First-principles data

With r²SCAN, we obtain for monoclinic RuZrRhScTe$_{2}$ (space group P2$_{1}$/m, No. 11) a volume of the conventional unit cell (Z = 2) of 228.4 Å³.

With r²SCAN, we obtain for monoclinic In$_{2}$ScYN$_{4}$ (space group Cm, No. 8) a unit cell volume (16 atoms) of 206.2 Å³.

With rVV10, we obtain for monoclinic SnAs (tin arsenide) (space group C2/m, No. 12) a unit cell volume of 703.7 Å³ and a number of atoms in the cell of 24.

Calculations on tetragonal GaZn$_{3}$Th (space group I4mm, No. 107) with r²SCAN yield a unit cell volume of 185.7 Å³, a number of atoms in the cell of 10 and a volume per atom of 18.57 Å³.

Calculations on tetragonal LaScO$_{3}$ (lanthanum scandate) (space group I4/mcm, No. 140) with PW91 yield a unit-cell volume of 267.2 Å³, a number of formula units Z of 4 and a volume per atom of 13.36 Å³.

With r2SCAN+rVV10, we obtain for monoclinic VCe$_{2}$Na$_{3}$Se$_{6}$ (space group C2/m, No. 12) a volume of the unit cell (Z = 2) of 595.9 Å³.

Calculations on InGaSb2 (space group R3m) with HISS yield a unit cell volume (hexagonal axes, 24 atoms) of 751.9 Å³.

Calculations on tetragonal SnBeCu$_{2}$Te$_{4}$ (space group I-4, No. 82) with HSE06 yield a unit cell volume of 434.7 Å³, a number of atoms in the cell of 16 and a volume per atom of 27.17 Å³.